| Compound | Space group | System | Method | γ [mJ/(mol K²)] |
|---|---|---|---|---|
| Ta₄Mo(001) slab | I4/mmm | 8.2 Å thin film | PBEsol+DMFT | 9.830 |